First-principles data

| formula | theory | remark | result |
|---|---|---|---|
| Ag3PSe4(010) (Pmn21)/CdS(10-10) (P63mc) heterojunction | r2SCAN+rVV10 with HSE06 band edges | - | ΔEv (Ag3PSe4 relative to CdS) 0.53 eV; ΔEc (Ag3PSe4 relative to CdS) -0.33 eV |
| R-3m NaErS2(10-14) on P63/mmc MoSe2(0001) | r2SCAN+rVV10 with HSE06 band edges | 4f levels left out | ΔEv (NaErS2 relative to MoSe2) -0.448 eV; ΔEc (NaErS2 relative to MoSe2) 1.29 eV |
| CdSe(110) (F-43m)/PbSe(110) (Fm-3m) heterojunction | r2SCAN+rVV10 with HSE06 band edges | - | ΔEv (CdSe relative to PbSe) -0.982 eV |
| SrTe(100) (Fm-3m)/GaAs(110) (F-43m) heterojunction | r2SCAN+rVV10 with HSE06 band edges | - | ΔEv (SrTe relative to GaAs) -0.183 eV; ΔEc (SrTe relative to GaAs) 0.709 eV |
| P21/c Ag2SiS3(001) on Pnnm OsSb2(101) | r2SCAN+rVV10 with HSE06 band edges | - | ΔEv (Ag2SiS3 relative to OsSb2) -1.10 eV; ΔEc (Ag2SiS3 relative to OsSb2) 0.53 eV |
| F-43m TbNiSb(110) on Pnma YF3(010) | r2SCAN+rVV10 with HSE06 band edges | 4f levels left out | ΔEv (TbNiSb relative to YF3) 7.66 eV; ΔEc (TbNiSb relative to YF3) -2.21 eV |
| I4/mcm SrS2(001) on P63/mmc MnTe(10-10) | r2SCAN+rVV10 with HSE06 band edges | - | ΔEv (SrS2 relative to MnTe) -1.16 eV; ΔEc (SrS2 relative to MnTe) 0.15 eV |
| Fm-3m MgO(100) on Pnma LaYO3(100) | r2SCAN+rVV10 with HSE06 band edges | - | ΔEv (MgO relative to LaYO3) 0.30 eV; ΔEc (MgO relative to LaYO3) 0.63 eV |
| WS2(0001) (P63/mmc)/SnO2(101) (P42/mnm) heterojunction | r2SCAN+rVV10 with HSE06 band edges | - | ΔEv (WS2 relative to SnO2) 2.50 eV; ΔEc (WS2 relative to SnO2) 1.15 eV |
| RbTmS2(10-14) (R-3m)/Ba3V2O8(01-12) (R-3m) heterojunction | r2SCAN+rVV10 with HSE06 band edges | 4f levels left out | ΔEv (RbTmS2 relative to Ba3V2O8) 2.97 eV; ΔEc (RbTmS2 relative to Ba3V2O8) 0.81 eV |
| Ia-3d Y3Al5O12(110) on F-43m TiNiSn(110) | r2SCAN+rVV10 with HSE06 band edges | - | ΔEv (Y3Al5O12 relative to TiNiSn) -4.30 eV; ΔEc (Y3Al5O12 relative to TiNiSn) 1.36 eV |
| RuTe2(100) (Pa-3)/BaSe(100) (Fm-3m) heterojunction | r2SCAN+rVV10 with HSE06 band edges | - | ΔEv (RuTe2 relative to BaSe) -0.0162 eV; ΔEc (RuTe2 relative to BaSe) -1.98 eV |
| Pna21 MgGeN2(010) on Cm ScAl3N4(010) [wurtzite (11-20)] | r2SCAN+rVV10 with HSE06 band edges | - | ΔEv (MgGeN2 relative to ScAl3N4) 0.04 eV; ΔEc (MgGeN2 relative to ScAl3N4) -0.83 eV |
| R-3c Al2O3(0001) on R-3m RbHoSe2(0001), fit 2 | r2SCAN+rVV10 with HSE06 band edges | 4f levels left out | ΔEv (Al2O3 relative to RbHoSe2) -4.74 eV; ΔEc (Al2O3 relative to RbHoSe2) 0.890 eV |
| InGaAs2(100) (P-4m2) [zincblende (110)]/AlInP2(112) (P-4m2) [zincblende (110)] heterojunction, fit 4 | r2SCAN+rVV10 with HSE06 band edges | not checked against measurements | ΔEv (InGaAs2 relative to AlInP2) 0.85 eV; ΔEc (InGaAs2 relative to AlInP2) -0.78 eV |
| Si(111) (Fd-3m)/Bi2Te3(0001) (R-3m) heterojunction | r2SCAN+rVV10 with HSE06 band edges | - | ΔEv (Si relative to Bi2Te3) 0.370 eV; ΔEc (Si relative to Bi2Te3) 1.22 eV |
| BaO(100) (Fm-3m)/SnO2(100) (P42/mnm) heterojunction | r2SCAN+rVV10 with HSE06 band edges | - | ΔEv (BaO relative to SnO2) 2.75 eV; ΔEc (BaO relative to SnO2) 3.12 eV |
| SrBi2O4(100) (C2/m)/Ba2BiSbO6(10-14) (R-3) heterojunction | r2SCAN+rVV10 with HSE06 band edges | - | ΔEv (SrBi2O4 relative to Ba2BiSbO6) -0.330 eV; ΔEc (SrBi2O4 relative to Ba2BiSbO6) 0.502 eV |
| K2O(111) (Fm-3m)/Mg4Nb2O9(0001) (P-3c1) heterojunction | r2SCAN+rVV10 with HSE06 band edges | - | ΔEv (K2O relative to Mg4Nb2O9) 2.76 eV; ΔEc (K2O relative to Mg4Nb2O9) 0.73 eV |
| I-42d ZnGeP2(100) on I-42d ZnGeAs2(100), fit 3 | r2SCAN+rVV10 | not checked against measurements | ΔEv (ZnGeP2 relative to ZnGeAs2) -0.40 eV; ΔEc (ZnGeP2 relative to ZnGeAs2) 0.40 eV |
| P-1 HfZrO4(001) [baddeleyite (001)] on R-3c CaCO3(10-14) | r2SCAN+rVV10 with HSE06 band edges | - | ΔEv (HfZrO4 relative to CaCO3) -0.24 eV; ΔEc (HfZrO4 relative to CaCO3) -2.00 eV |
| MgGeP2(001) (I-42d)/ZnSnAs2(100) (I-42d) heterojunction | hybrid DFT (HSE06) | not checked against measurements | ΔEv (MgGeP2 relative to ZnSnAs2) -0.76 eV; ΔEc (MgGeP2 relative to ZnSnAs2) 0.66 eV |
| Zn3P2(001) (P42/nmc)/Si(100) (Fd-3m) heterojunction | r2SCAN+rVV10 with HSE06 band edges | - | ΔEv (Zn3P2 relative to Si) -0.294 eV; ΔEc (Zn3P2 relative to Si) -0.239 eV |
| I41/amd SrCu2O2(100) on Fm-3m Rb2Se(111) | r2SCAN+rVV10 with HSE06 band edges | - | ΔEv (SrCu2O2 relative to Rb2Se) 0.31 eV; ΔEc (SrCu2O2 relative to Rb2Se) 0.77 eV |